In the lab, UMn2 (Fd-3m) shows a density of 12.57 g/cm³ (C15). C15 UMn2 was studied in r2SCAN, where its formation energy relative to the convex hull equals 121 meV/atom, its cohesive energy equals 3.93 eV per atom, its density of states at the Fermi energy equals 1.01 per eV per atom, its unrenormalised electronic heat capacity coefficient equals 7.17 mJ/(mol K²), its crystallographic density D_x equals 11.83 g/cm³ and its formation energy with SOC equals 0.018 eV per atom.
CaAg8Te6 (R-3) was studied in r2SCAN+rVV10, where its formation energy relative to the convex hull equals 60 meV/atom, its cohesive energy equals 3.10 eV per atom, its density of states at the Fermi energy equals 0.50 per eV per atom, its unrenormalised electronic heat capacity coefficient equals 17.7 mJ/(mol K²), its crystallographic density D_x equals 7.30 g/cm³ and its formation energy with SOC equals -0.263 eV per atom.